crystal & symmetry & case & theory & strain normal to the (001) plane [%] \\
\hline
Y$_2$ZrIr$_3$ & No. 123 & (001) in-plane biaxial strain of -2% & r²SCAN & 1.591 \\